Computed values

CeFeO3 [Pnma, no. 62] by HSE06 => conventional cell volume 239.6 Å³, number of formula units Z 4